First-principles data

Calculations on Ca1 La1 Te4 Y2 [Imma] (Imma ordered phase, 62% dissimilar pairs) with SCAN yield a density of states N(E) averaged over approximately E_F ± 0.4 eV of 0.529 states/eV per atom. With GAM, we obtain for Co9 Ga2 Zn1 [P4/mmm] a density of states N(E) averaged over approximately E_F ± 0.4 eV of 1.518 states/eV per atom, a spin polarization P close to the Fermi level of -79.89 % and a maximum local spin moment of 1.747 μ_B. With OFR2, we obtain for Pt substituting for Pd in La2PdAs2 [P63/mmc] (1 in 6) a density of states N(E) averaged over approximately E_F ± 0.4 eV of 0.236 states/eV per atom. Calculations on Mg3Y2CuAu [P1] with DFT-HSE06 yield a density of states N(E) averaged over approximately E_F ± 0.4 eV of 0.488 states/eV per atom. Calculations on ordered Hf0.5Ti0.5VGe [I4mm] with DFT-r2SCAN yield a density of states N(E) averaged over approximately E_F ± 0.4 eV of 0.561 states/eV per atom. Calculations on an Ag-for-Ni substitution (AgNi) in Ni2 Si2 Yb1 [I4/mmm] (1 of 10 replaced) with HSE12 yield a density of states N(E) averaged over approximately E_F ± 0.4 eV of 0.436 states/eV per atom. Calculations on Ti3TaNb3C7 [R3m] with TM yield a density of states N(E) averaged over approximately E_F ± 0.4 eV of 0.303 states/eV per atom. Calculations on Ni13CoIr2 [P4/mmm] with DFT-r2SCAN yield a density of states N(E) averaged over approximately E_F ± 0.4 eV of 1.168 states/eV per atom, a spin polarization P close to the Fermi level of -60.44 % and a maximum local spin moment of 2.046 μ_B. Calculations on Ag1 Pd4 Sn1 [R3] with DFT-r2SCAN yield a density of states N(E) averaged over approximately E_F ± 0.4 eV of 0.519 states/eV per atom, an isotropic shear modulus μ (Hill approximation) of 42.57 GPa, a modulus of elasticity (Hill average) of 117.0 GPa, an alloy formation enthalpy from the R32 parent compounds Pd5Sn and Ag5Sn of -3.027 meV/atom, an isotropic Poisson ratio (VRH) of 0.374 and a longitudinal sound velocity v_l (polycrystalline) of 4.342 km/s. Calculations on an Au-for-Ge substitution (AuGe) in Ge1 Ni1 Pd1 [P4/nmm] (1 of 8 replaced) with DFT-PBEsol yield a density of states N(E) averaged over approximately E_F ± 0.4 eV of 0.401 states/eV per atom. Calculations on CaPb3 [Pm-3m] with DFT-PBEsol yield a density of states N(E) averaged over approximately E_F ± 0.4 eV of 0.432 states/eV per atom and a highest Gamma-point phonon wavenumber of the calculated cell of 157.0 cm^-1. With TM, we obtain for F substituting for O (site 3 of 3) in Ba2YFe3O8 [P4/mmm] (6.25% F) (remark: not the ground state; doubtful) a density of states N(E) averaged over approximately E_F ± 0.4 eV of 0.328 states/eV per atom, a spin polarization P close to the Fermi level of -22.16 %, a total magnetic moment per cell of 7.573 μ_B and a maximum local spin moment of 3.782 μ_B.